Simulation summary

Task: estimate the DFT-r2SCAN result for CsCaCoH<sub>6</sub> (F-43m, No. 216).
Answer: atomic volume 13.3 Å³/atom

Q: What does DFT-r2SCAN give for BaCdSb<sub>2</sub> (Imm2, No. 44)?
A: The r2SCAN electronic dielectric constant is 21.49.

Task: estimate the MACE-MPA-0 (machine-learned potential) result for a sheet of WSSe (+1.5% biaxial strain in its plane).
Answer: strain energy E<sub>s</sub> 5.830 meV per atom and mean in-plane stress (σ<sub>xx</sub> + σ<sub>yy</sub>)/2 (negative in compression) 1.982 N/m

Q: What does DFT-r2SCAN give for ZrTiTaB<sub>6</sub> (P-6m2, No. 187)?
A: The ΔH<sub>f</sub> is -0.96 eV atom⁻¹.